Crystal & Symmetry & Method & Lowest Γ-point phonon frequency excluding acoustic modes (imaginary reported as negative) [cm⁻¹] \\
\hline
Au2Pd2SnSb & R3m & DFT-PBEsol & 58.53 \\